DFT results

Calculations on interfacial germanium impurity on silicon lattice sites, NiSi(101) on Si(111) (1.95×10¹⁴ per cm²) with DFT (r2SCAN) (remark: an idealized interface; this method failed its lab check) yield an E_seg (from bulk Si) of -0.04 eV, a bulk-to-interface segregation energy ΔE_seg (NiSi bulk reference) of -0.47 eV, a partition energy in NiSi relative to Si of 0.43 eV and a ΔΦ_Bn (doped − undoped) of 0.00 eV. Calculations on interfacial Ge occupying the Ga site at the Pt(311)/GaN(10-10) contact (2.02×10¹⁴ per cm²) with DFT (r2SCAN) (remark: the reference site may not be converged; a lone dopant may differ; an idealized interface; this method failed its lab check on Si and Ge) yield a bulk-to-interface segregation energy ΔE_seg (GaN bulk reference) of -1.79 eV. Calculations on P in place of Si at the interface of TiC(111) on 4H-SiC(0001) (3.05×10¹⁴ per cm²) with hybrid DFT (HSE06) (remark: the reference site may not be converged; a lone dopant may differ; an idealized interface; the same calculation in r2SCAN failed its lab check on Si and Ge) yield an E_interface − E_bulk(4H-SiC) of the dopant of -1.71 eV. With DFT (r2SCAN), we obtain for F as an interstitial at the interface of Si0.75Ge0.25 on Si(001) (1.69×10¹⁴ per cm²) (remark: the alloy is an ordered stand-in) an E_seg (from bulk Si) of -0.04 eV, a bulk-to-interface segregation energy ΔE_seg (Si0.75Ge0.25 bulk reference) of 0.00 eV and a partition energy in Si0.75Ge0.25 relative to Si of -0.04 eV. Calculations on Si(001)/PtSi(001) heterointerface with N atoms occupying Si sites (0.84×10¹⁴ per cm²) with DFT (r2SCAN) (remark: another sort of site lies lower; the reference site may not be converged; an idealized interface; this method failed its lab check) yield an E_seg (from bulk Si) of -1.83 eV, a bulk-to-interface segregation energy ΔE_seg (PtSi bulk reference) of -2.66 eV and a partition energy in PtSi relative to Si of 0.82 eV. With DFT (r2SCAN), we obtain for the B-on-Ga or B-on-In substitutional defect at the interface of In0.5Ga0.5As on (001) InP (1.43×10¹⁴ per cm²) a bulk-to-interface segregation energy ΔE_seg (InP bulk reference) of -0.11 eV, a bulk-to-interface segregation energy ΔE_seg (In0.5Ga0.5As bulk reference) of -0.17 eV, an energy change on moving the impurity from the interior of InP to the interior of In0.5Ga0.5As of 0.06 eV and a band offset shift (In0.5Ga0.5As − InP) of 0.00 eV.